Calculated properties

crystal	symmetry	theory	result
Ba2CuGa7	P4mm	r2SCAN	elastic tensor component C11 94.8 GPa; elastic tensor component C12 29.4 GPa; elastic tensor component C13 41.5 GPa; elastic tensor component C33 90.8 GPa; elastic tensor component C44 38.2 GPa; elastic tensor component C66 35.3 GPa
Ba3CaRu2O9	No. 164	r2SCAN	elastic tensor component C11 241 GPa; elastic tensor component C12 82.3 GPa; elastic tensor component C13 83.8 GPa; elastic tensor component C33 214 GPa; elastic tensor component C44 84.1 GPa; elastic tensor component C14 -8.5 GPa
AgCo(SO4)2	P-1	r2SCAN+U	elastic tensor component C24 -1.7 GPa; elastic tensor component C25 -2.1 GPa; elastic tensor component C26 4.1 GPa; elastic tensor component C34 -1.5 GPa; elastic tensor component C35 0.2 GPa; elastic tensor component C36 0.4 GPa
Y4GeTe3	Cmmm	r2SCAN+rVV10	elastic tensor component C44 27.3 GPa; elastic tensor component C55 71.1 GPa; elastic tensor component C66 26.3 GPa
TiW3(PO4)6	P1	r2SCAN+U	elastic tensor component C44 58.5 GPa; elastic tensor component C55 55.9 GPa; elastic tensor component C66 47.6 GPa; elastic tensor component C14 -21.1 GPa; elastic tensor component C15 -15.3 GPa; elastic tensor component C16 -6.1 GPa
Ca4Rh2Zn3	No. 12	r2SCAN	elastic tensor component C44 27.3 GPa; elastic tensor component C55 21.0 GPa; elastic tensor component C66 28.3 GPa; elastic tensor component C15 -4.1 GPa; elastic tensor component C25 -4.7 GPa; elastic tensor component C35 6.0 GPa
Ba2AgF8	No. 71	r2SCAN	elastic tensor component C11 84.7 GPa; elastic tensor component C12 27.5 GPa; elastic tensor component C13 36.6 GPa; elastic tensor component C22 94.3 GPa; elastic tensor component C23 44.1 GPa; elastic tensor component C33 51.0 GPa
Ti2Ta2Nb5	No. 2	r2SCAN	elastic tensor component C44 35.5 GPa; elastic tensor component C55 45.0 GPa; elastic tensor component C66 39.9 GPa; elastic tensor component C14 0.6 GPa; elastic tensor component C15 3.8 GPa; elastic tensor component C16 0.0 GPa